Calculated properties

We ran r2SCAN on tetragonal Zn2GaPN4 (I-4) (temperature: 600 K) and found that its intragrain lattice thermal conductivity along a for a grain size of 100 nm is 8.8 W/(m·K), its single-grain lattice thermal conductivity κl (b axis, 100 nm grain) is 8.8 W/(m·K) and its c-axis κph within one 100 nm crystallite is 8.2 W/(m·K).
We ran r2SCAN on orthorhombic magnesium palladium platinum oxide MgPd2PtO6 (Cmmm) (temperature: 600 K) and found that its intragrain lattice thermal conductivity along a for a grain size of 100 nm is 6.5 W/(m·K), its single-grain lattice thermal conductivity κl (b axis, 100 nm grain) is 6.1 W/(m·K) and its c-axis κph within one 100 nm crystallite is 8.1 W/(m·K).
We ran r2SCAN on trigonal La6MnGe2S14 (P3) (temperature: 600 K) and found that its intragrain lattice thermal conductivity along a for a grain size of 100 nm is 0.80 W/(m·K), its single-grain lattice thermal conductivity κl (b axis, 100 nm grain) is 0.80 W/(m·K) and its c-axis κph within one 100 nm crystallite is 0.95 W/(m·K).
When Ca2GaSbSe5 (Cmc21) (at 300 K) is calculated with r2SCAN+rVV10, the intragrain lattice thermal conductivity along a for a grain size of 100 nm is 1.4 W/(m·K), the single-grain lattice thermal conductivity κl (b axis, 100 nm grain) is 0.54 W/(m·K) and the c-axis κph within one 100 nm crystallite is 0.65 W/(m·K).
When Ba2AlSbSe5 (Cmc21) (at 300 K) is calculated with r2SCAN+rVV10, the intragrain lattice thermal conductivity along a for a grain size of 100 nm is 1.4 W/(m·K), the single-grain lattice thermal conductivity κl (b axis, 100 nm grain) is 0.37 W/(m·K) and the c-axis κph within one 100 nm crystallite is 0.46 W/(m·K).
We ran r2SCAN on DyAl3(BO3)4 (R32) (at 600 K) and found that its intragrain lattice thermal conductivity along a for a grain size of 100 nm is 4.8 W/(m·K), its single-grain lattice thermal conductivity κl (b axis, 100 nm grain) is 4.8 W/(m·K) and its c-axis κph within one 100 nm crystallite is 4.4 W/(m·K).
When rhombohedral sodium gallate (R-3m) (temperature: 600 K) is calculated with r2SCAN, the intragrain lattice thermal conductivity along a for a grain size of 100 nm is 5.9 W/(m·K), the single-grain lattice thermal conductivity κl (b axis, 100 nm grain) is 5.9 W/(m·K) and the c-axis κph within one 100 nm crystallite is 2.7 W/(m·K).
We ran r2SCAN+rVV10 on CrHf3Se8 (R-3m) (at 300 K) (remark: metallic, and in good metals electrons carry most of the heat; the lattice part leaves out scattering by electrons, so may be too high) and found that its intragrain lattice thermal conductivity along a for a grain size of 100 nm is 4.0 W/(m·K), its single-grain lattice thermal conductivity κl (b axis, 100 nm grain) is 4.0 W/(m·K) and its c-axis κph within one 100 nm crystallite is 0.81 W/(m·K).
When CaAs2 (P21/m) (at 300 K) is calculated with r2SCAN, the intragrain lattice thermal conductivity along a for a grain size of 100 nm is 1.6 W/(m·K), the single-grain lattice thermal conductivity κl (b axis, 100 nm grain) is 4.4 W/(m·K) and the c-axis κph within one 100 nm crystallite is 1.3 W/(m·K).
When tetragonal rubidium praseodymium telluride RbPrTe4 (P4/nbm) (temperature: 300 K) is calculated with r2SCAN+rVV10, the intragrain lattice thermal conductivity along a for a grain size of 100 nm is 1.2 W/(m·K), the single-grain lattice thermal conductivity κl (b axis, 100 nm grain) is 1.2 W/(m·K) and the c-axis κph within one 100 nm crystallite is 0.45 W/(m·K).
When orthorhombic barium strontium sulfide BaSr2S3 (Immm) (temperature: 300 K) is calculated with r2SCAN+rVV10, the intragrain lattice thermal conductivity along a for a grain size of 100 nm is 3.9 W/(m·K), the single-grain lattice thermal conductivity κl (b axis, 100 nm grain) is 3.7 W/(m·K) and the c-axis κph within one 100 nm crystallite is 3.0 W/(m·K).
When orthorhombic calcium bismuth telluride Ca3BiTe (Cmce) (temperature: 300 K) is calculated with r2SCAN+rVV10, the intragrain lattice thermal conductivity along a for a grain size of 100 nm is 0.64 W/(m·K), the single-grain lattice thermal conductivity κl (b axis, 100 nm grain) is 1.0 W/(m·K) and the c-axis κph within one 100 nm crystallite is 0.93 W/(m·K).
We ran r2SCAN+rVV10 on Ba2Ge2Se5 (Pnma) (at 600 K) and found that its intragrain lattice thermal conductivity along a for a grain size of 100 nm is 0.51 W/(m·K), its single-grain lattice thermal conductivity κl (b axis, 100 nm grain) is 0.47 W/(m·K) and its c-axis κph within one 100 nm crystallite is 0.49 W/(m·K).
We ran r2SCAN+U on double perovskite La2NiTiO6 (temperature: 600 K) and found that its intragrain lattice thermal conductivity along a for a grain size of 100 nm is 1.9 W/(m·K), its single-grain lattice thermal conductivity κl (b axis, 100 nm grain) is 1.7 W/(m·K) and its c-axis κph within one 100 nm crystallite is 1.9 W/(m·K).
When hexagonal barium iron oxide BaFe4O7 (P63/m) (temperature: 600 K) is calculated with r2SCAN+U, the intragrain lattice thermal conductivity along a for a grain size of 100 nm is 2.0 W/(m·K), the single-grain lattice thermal conductivity κl (b axis, 100 nm grain) is 2.0 W/(m·K) and the c-axis κph within one 100 nm crystallite is 1.6 W/(m·K).
We ran r2SCAN on orthorhombic lanthanum magnesium vanadium nitride LaMg2VN4 (Pmn21) (temperature: 300 K) and found that its intragrain lattice thermal conductivity along a for a grain size of 100 nm is 5.6 W/(m·K), its single-grain lattice thermal conductivity κl (b axis, 100 nm grain) is 2.9 W/(m·K) and its c-axis κph within one 100 nm crystallite is 4.4 W/(m·K).